{"compound": "rhombohedral In6IrO12", "space_group": "R-3", "method": "an independent-particle absorption spectrum (r2SCAN, shifted to HSE06's gap)", "long-wavelength birefringence in the independent-particle approximation": 0.139, "index of refraction n(λ → ∞) at the independent-particle level": 2.40, "IPA optical dielectric constant": 5.76, "maximum theoretical power conversion efficiency (PCE) of a solar absorber layer 100 nm thick [%]": 15.8, "calculated energy of the absorption threshold above the fundamental gap [eV]": 0.07}
{"compound": "tetragonal Zr2AuGa2", "space_group": "P4/mbm", "method": "r2SCAN", "ħω_p (intraband, unscreened) [eV]": 2.54, "minimum unscreened plasma energy over polarizations [eV]": 1.82, "lowest plasmon excitation energy [eV]": 14.79, "solar absorptance αs (opaque) [%]": 48, "VLT (10 nm film) [%]": 22, "hyperbolic window width [eV]": 0.05}
{"compound": "monoclinic MgTiNb2O8", "space_group": "P2", "system": "no spin", "method": "r2SCAN", "K0 [GPa]": 177}
{"compound": "monoclinic Mn2TiSe4", "space_group": "Cm", "method": "r2SCAN", "elastic constant C46 [GPa]": 1.2}
{"compound": "tetragonal Bi2WO6 (bismuth tungsten oxide)", "space_group": "P4_2/mnm", "method": "r2SCAN+SOC", "electrical conductivity per relaxation time σ/τ of the undoped material at 900 K [×10¹⁸ per Ω m s]": 0.0011}
{"compound": "trigonal LiCrSe2 (11-20)", "space_group": "P-3m1", "system": "10.9 Å film", "method": "r2SCAN", "surface electron affinity χ [eV]": 4.97}
{"compound": "tetragonal La2MgCu2", "space_group": "P4/mbm", "method": "r2SCAN", "elastic constant C11 [GPa]": 65.3, "elastic constant C12 [GPa]": 45.8, "elastic constant C13 [GPa]": 44.3, "elastic constant C33 [GPa]": 66.9, "elastic constant C44 [GPa]": 23.5, "elastic constant C66 [GPa]": 17.5}
{"compound": "monoclinic SrBe2F6", "space_group": "C2/c", "method": "r2SCAN+SOC", "valence-band spin-splitting energy [meV]": 0.00, "VB spin-splitting coefficient α [eV Å]": 0.00, "conduction band spin-splitting energy [meV]": 0.00, "spin-splitting strength α in the conduction band [eV Å]": 0.00}